First-principles data

With Boltzmann equation in r2SCAN, we obtain for Cs4B6Bi5Sb6 (R3) a mode-averaged phonon linewidth normalized by frequency at 300 K with the r2SCAN meta-GGA of 3.6 %.
With r2SCAN, we obtain for triclinic ZnSnP2O7 (P-1, #2) an elastic constant C24 of -17.6 GPa, an elastic constant C25 of -0.3 GPa, an elastic constant C26 of -6.6 GPa, an elastic constant C34 of 13.5 GPa, an elastic constant C35 of 6.0 GPa and an elastic constant C36 of -4.3 GPa.
With PBE0@PBE, we obtain for vacancy-ordered double perovskite Rb2SnBr6 (+2.25% (001) biaxial strain, out-of-plane dimension fixed) a calculated E_gap of 3.13 eV.
Calculations on the (100) facet of tetragonal Pd5CdP (palladium cadmium phosphide) (P4/mmm, #123) (Pd3P-terminated, with Pd2Cd beneath) with r2SCAN yield a work function φ of 4.90 eV.
With r2SCAN + spin-orbit coupling, we obtain for p-type conduction in olivine-type CaYGaO4 a Seebeck coefficient S at T = 300 K and doping concentration 1e+18 cm⁻³ of 730 μV/K, a Seebeck coefficient S at T = 300 K and doping concentration 1e+19 cm⁻³ of 532 μV/K, a Seebeck coefficient S at T = 300 K and doping concentration 1e+20 cm⁻³ of 334 μV/K and a Seebeck coefficient S at T = 300 K and doping concentration 1e+21 cm⁻³ of 142 μV/K.
Calculations on tetragonal Cu3CrSe4 (copper chromium selenide) (I-42m, #121) with r2SCAN yield an average QTAIM charge of Cu of 0.49 e, an average QTAIM charge of Cr of 1.19 e and an average QTAIM charge of Se of -0.67 e.
With r2SCAN, we obtain for beta-NaVO3 (Pnma) a Vzz(Na) of 0.59 ×10²¹ V/m², a ηQ(Na) of 0.72, an absolute value of the nuclear quadrupole coupling constant of sodium of 1.49 MHz, a highest-frequency Na NQR line of 0.806 MHz, a Vzz(V) of -3.70 ×10²¹ V/m² and a ηQ(V) of 0.51.
With PET-OMat-S (machine-learned potential), we obtain for cubic ZrIrCuIn intermetallic (F-43m, #216) a shear modulus (VRH average) of 29.60 GPa, a Young's modulus (Voigt–Reuss–Hill average) of 83.22 GPa, an elastic constant C11 of 158.6 GPa, an elastic constant C12 of 141.3 GPa, an elastic constant C44 of 62.94 GPa and an isotropic Poisson ratio (VRH) of 0.406.
Calculations on Na2Cd(SeO4)2·2H2O (P21/c) with r2SCAN yield a hole effective mass at 7° from the c* axis of 1.6 mₑ, a m*h,b of 7.8 mₑ and a hole band mass in a direction inclined at 7° to [100] of 8.5 mₑ.
With r2SCAN+rVV10, we obtain for Fm-3m Co2MnSi (110) deposited on Fm-3m BaO (100) (remark: this method failed a lab check: work of separation) a work of interfacial separation of 0.929 J/m2.
With r2SCAN with HSE06 band edges, we obtain for interstitial Y in YAG (Y3Al5O12) (Ia-3d) (in the growth that favours it most) a ΔEf(q = +3) with the Fermi energy at the VBM of -6.94 eV, a ΔEf(q = +2) with the Fermi energy at the VBM of -2.19 eV and a ΔEf(q = 0) with the Fermi energy at the VBM of 9.30 eV.
With r2SCAN, we obtain for rhombohedral SrCa2Zn2In2 intermetallic (R-3m, #166) a maximum ρλ over the transport axes of 51.3 ×10⁻¹⁶ Ω m².